{"compound": "ScGe2SbSe5", "space_group": "#156", "method": "rev-vdW-DF2", "unit-cell volume (Z = 1) [Å³]": 217.1}
{"compound": "Ga7AlSb4As4", "space_group": "Pm", "method": "r2SCAN+rVV10", "unit-cell volume (16 atoms) [Å³]": 406.1}